Simulation summary

r2SCAN predicts that Mg$_2$Zn$_3$CdSe$_4$Te$_2$ [Cm] has an enthalpy of formation of -0.86 eV atom⁻¹.
r²SCAN+U predicts that Mg$_9$V$_{16}$O$_{25}$ [C2/m] has an enthalpy of formation of -2.45 eV atom⁻¹.